Calculated properties

| compound | symmetry | theory | remark | result |
|---|---|---|---|---|
| CaFeF5 | #15 | r²SCAN+U | - | hole mass (normal to the bc plane) 1.2 m_e; hole mass (along b) 42 m_e |
| CdIn4P4S | #160 | r²SCAN with spin–orbit coupling | The undoped crystal's own electrons and holes change the coefficient by 10 μV/K or more up to 10¹⁸ per cm³ at 900 K, and the second set's often at heavier doping and lower temperature too. Those values hang on the gap, and on giving electrons and holes the same relaxation time. r2SCAN usually makes a gap too narrow. HSE06 gives these bands a gap of 1.28 eV | undoped Seebeck coefficient (600 K) -609 μV/K; undoped Seebeck coefficient (900 K) -405 μV/K |